* Rb2AgRhF6 [Fm-3m]: GGA-PBEsol (remark: without LO-TO splitting) maximum zone-center phonon frequency (no LO-TO splitting) 499 cm^-1
* BaSr₂CuF₈ [P1̄]: r²SCAN shortest Cu–F bond length 1.89 angstrom, shortest Sr–F bond length 2.39 angstrom, shortest Ba–F bond length 2.55 angstrom